GFN1-xTB (tight binding) run on WMoS3Se (space group P3m1) (remark: doubtful: it relaxed to a cell whose proportions differ from the given one's by over 8%) finished: volume of the unit cell (6 atoms) = 106.4 Å³
PET-OMat-S (machine-learned potential) run on ordered Ta2W0.5Mo0.5 (space group P4/mmm) finished: volume of the unit cell = 104.4 Å³, number of atoms in the cell = 6
r²SCAN run on Pb2AlPaO6 (lead aluminum protactinium oxide) (space group R3) finished: cell volume V (hexagonal axes, 30 atoms) = 409.2 Å³
HSE06 run on AgO (silver(II) oxide) (space group P42/mmc) finished: unit-cell volume (Z = 2) = 58.36 Å³, volume per atom = 14.59 Å³
optPBE-vdW run on C2H6Cd (space group P21/c) finished: unit cell volume = 400.8 Å³, number of formula units Z = 4
r²SCAN run on MgIn4Sn (space group P-6m2) finished: unit cell volume = 153.1 Å³, number of atoms in the cell = 6, volume per atom = 25.51 Å³
LDA run on Bi2Sb2SeTe5 (space group Cm) finished: unit cell volume = 616.0 Å³, number of formula units Z = 2
r²SCAN+rVV10 run on Sr2ZrSe4 (space group Pbam) finished: unit cell volume (Z = 2) = 393.8 Å³, volume per atom = 28.13 Å³
r²SCAN run on NiInTiSe3 (nickel indium titanium selenide) (space group P21/m) finished: volume of the conventional unit cell (Z = 2) = 261.7 Å³, volume per atom = 21.81 Å³
PBE run on Hf3TiCN3 (space group P4mm) finished: volume of the unit cell = 91.73 Å³, number of atoms in the cell = 8, volume per atom = 11.47 Å³
vdW-DF run on Zr4C2SbS (space group P-6m2) finished: cell volume = 139.6 Å³, number of formula units Z = 1, volume per atom = 17.45 Å³
PBEsol run on ordered TaAs1.5P0.5 (space group Cm) finished: volume of the unit cell (12 atoms) = 206.0 Å³
r²SCAN run on Sc2InAlN4 (scandium indium aluminum nitride) (space group R3m) finished: unit cell volume (hexagonal axes) = 262.0 Å³, number of atoms in the cell = 24
r²SCAN run on hcp rhenium finished: unit cell volume (2 atoms) = 29.39 Å³
SevenNet-l3i5 (machine-learned potential) run on Mn3ReNi8In4 (space group Pm-3m) finished: unit cell volume = 222.8 Å³, number of formula units Z = 1
r²SCAN run on KSn2 (space group Imma) finished: cell volume V = 393.6 Å³, number of formula units Z = 4
r²SCAN run on Mg5Si3 (space group P63/mcm) finished: volume of the unit cell = 308.8 Å³, number of formula units Z = 2
HSE06 run on CdHfN2 (cadmium hafnium nitride) (space group R-3m) finished: cell volume V (hexagonal axes) = 150.8 Å³, number of formula units Z = 3
LDA run on Ta-Ti compound Ta3Ti (space group Cmmm) finished: unit cell volume (Z = 2) = 134.7 Å³
PBE run on Hf2Zr2NbN5 (hafnium zirconium niobium nitride) (space group R3m) finished: volume of the unit cell (hexagonal axes, Z = 3) = 351.4 Å³
PET-OMat-S (machine-learned potential) run on Pt3Si (platinum silicide) (space group Pnma) finished: cell volume = 242.5 Å³, number of formula units Z = 4
r²SCAN run on Mn3RuH (manganese ruthenium hydride) (space group Cmcm) finished: unit cell volume = 229.0 Å³, number of atoms in the cell = 20
r²SCAN run on CsGeSb (space group Pnma) finished: unit cell volume (Z = 8) = 1030 Å³, volume per atom = 42.92 Å³
LDA run on Ti-W compound Ti4W (space group R-3m) finished: unit cell volume (hexagonal axes, 15 atoms) = 237.1 Å³
PET-OMat-S (machine-learned potential) run on ordered SrS0.5Te0.5 (space group R3m) finished: cell volume V (hexagonal axes) = 394.2 Å³, number of atoms in the cell = 12, volume per atom = 32.85 Å³
MACE-MPA-0 (machine-learned potential) run on Sn4O5 (tin oxide) (space group I4/m) finished: volume of the unit cell (18 atoms) = 300.6 Å³
MEAM (force field) run on Pt-Ni compound PtNi5 (space group P2/m) finished: unit-cell volume (Z = 1) = 70.41 Å³
SevenNet-l3i5 (machine-learned potential) run on ordered Sn0.5Ge0.5O2 (space group I41/a) finished: unit cell volume (24 atoms) = 259.8 Å³
LDA run on Cu2In2SSe3 (space group C2) finished: cell volume V = 361.1 Å³, number of formula units Z = 2
r²SCAN+U run on Ho13Cr5Sb6O42 (space group P-1) finished: cell volume (Z = 1) = 798.6 Å³
PET-OMAD-S (machine-learned potential) run on zinc-blende cadmium sulfide finished: unit-cell volume (Z = 4) = 198.0 Å³
r²SCAN+rVV10 run on LaCu2Sb2 (space group Cmcm) finished: unit cell volume (Z = 4) = 441.8 Å³